| Compound | Space group | Theory | Result | experiment |
|---|---|---|---|---|
| RbFe2Br6 | No. 5 | r²SCAN+U+rVV10 | energy above the convex hull 92 meV atom⁻¹; volumetric mass density 3.47 g/cc | - |
| TlAgTeBr6 | No. 149 | r²SCAN+rVV10 | energy above the convex hull 51 meV atom⁻¹; cohesion energy 2.38 eV/atom; volumetric mass density 4.94 g/cc; formation energy per atom including spin-orbit coupling -0.476 eV/atom | - |
| Na2CdNiCl6 | No. 146 | r²SCAN+U | energy above the convex hull 49 meV atom⁻¹; volumetric mass density 3.16 g/cc | - |
| Bi2Hg3S2Cl8 | No. 12 | r²SCAN+rVV10 | energy above the convex hull 0.0 meV atom⁻¹; cohesion energy 2.53 eV/atom; volumetric mass density 5.71 g/cc; formation energy per atom including spin-orbit coupling -0.877 eV/atom | Bi2Hg3S2Cl8 (monoclinic): density = 5.744 g/cm³ (calculated from X-ray cell) |
| NaTl2NpS4 | No. 10 | r²SCAN+rVV10 | energy above the convex hull 75 meV atom⁻¹; cohesion energy 3.99 eV/atom; volumetric mass density 6.53 g/cc; formation energy per atom including spin-orbit coupling -1.079 eV/atom | - |
| CsNa2PuCl6 | No. 146 | r²SCAN+U | energy above the convex hull 38 meV atom⁻¹; volumetric mass density 3.48 g/cc | - |
| Mg2InSbO6 | R3 | r²SCAN | energy above the convex hull 0.0 meV atom⁻¹; cohesion energy 4.79 eV/atom; volumetric mass density 5.65 g/cc; formation energy per atom including spin-orbit coupling -2.242 eV/atom | Mg2InSbO6 (rhombohedral Mg3TeO6 type, R-3): density = 5.43 g/cm³ (X-ray density) |
| Cu2NiO3 | No. 59 | r²SCAN+U | energy above the convex hull 47 meV atom⁻¹; volumetric mass density 6.59 g/cc | - |
| RbCeS2Cl | No. 11 | r²SCAN+rVV10 | energy above the convex hull 120 meV atom⁻¹; cohesion energy 4.57 eV/atom; volumetric mass density 3.53 g/cc | - |
| LiThBiS | No. 129 | r²SCAN | energy above the convex hull 36 meV atom⁻¹; cohesion energy 4.51 eV/atom; volumetric mass density 7.98 g/cc; formation energy per atom including spin-orbit coupling -1.306 eV/atom | - |
| Tl2SrV2O7 | No. 155 | r²SCAN | energy above the convex hull 40 meV atom⁻¹; cohesion energy 5.30 eV/atom; volumetric mass density 5.44 g/cc; formation energy per atom including spin-orbit coupling -2.336 eV/atom | - |
| Hf2CoRhSb2 | No. 6 | r²SCAN | energy above the convex hull 13 meV atom⁻¹; cohesion energy 5.53 eV/atom; volumetric mass density 10.87 g/cc; formation energy per atom including spin-orbit coupling -0.859 eV/atom | - |